r²SCAN gives Ti4V2Zn3C3 [C2/c] an energy of formation of -0.58 eV/atom.

HSE06+BSE gives LN-type zinc metatitanate (shear strain of +2.25% between the [0001] and [1-100] directions) a binding energy of the lowest direct exciton of 0.433 eV and a refractive index at 589 nm with excitons of 2.436.

r²SCAN predicts that orthorhombic Co6NbSc5 [Immm] has an electrons per atom (filled shells, Sc 3d) of 2.0, a band centre from the Fermi level (filled shells, Sc 3d) of -1.84 eV, an electrons per atom (filled shells, Nb 4d) of 4.4, a band centre from the Fermi level (filled shells, Nb 4d) of -2.54 eV, an electrons per atom (filled shells, Co 3d) of 7.9 and a band centre from the Fermi level (filled shells, Co 3d) of -1.88 eV.

r2SCAN+rVV10 gives monolayer SnSe2 stacked on monolayer MoS2 a binding energy of 15.18 meV/Å², a spacing of 3.44 Å and an interface dipole of -0.037 eV.